Calculated properties

compound & symmetry & system & functional & T_N (HSE06, fit to magnetic configurations) [K] \\
\hline
aluminum molybdenum oxide Al$_{2}$Mo$_{4}$O$_{9}$ & P$\bar{3}$c1 & transition: Néel & HSE06 fit to orders, Monte Carlo & 1248 \\